scattering in proportion to the density of states in r²SCAN with spin-orbit coupling run on α-PdCl2 [Pnnm], temperature: 600, doping: 21 finished: Seebeck coefficient at 600 K and an electron concentration of 10²¹ cm⁻³ with a scattering rate proportional to the density of states = -72 μV/K, Seebeck coefficient α with DOS-proportional scattering at a p-type doping level of 10²¹ cm⁻³ and 600 K = 168 μV/K
scattering in proportion to the density of states in r²SCAN with spin-orbit coupling run on Ni₂Hf₂SeS₃ [P3m1, #156], temperature: 600, doping: 21 finished: Seebeck coefficient at 600 K and an electron concentration of 10²¹ cm⁻³ with a scattering rate proportional to the density of states = -102 μV/K, Seebeck coefficient α with DOS-proportional scattering at a p-type doping level of 10²¹ cm⁻³ and 600 K = -21 μV/K
scattering in proportion to the density of states in r²SCAN with spin-orbit coupling run on magnesium dioxide [Pnnm, #58], temperature: 600, doping: 21 finished: Seebeck coefficient at 600 K and an electron concentration of 10²¹ cm⁻³ with a scattering rate proportional to the density of states = -58 μV/K, Seebeck coefficient α with DOS-proportional scattering at a p-type doping level of 10²¹ cm⁻³ and 600 K = 222 μV/K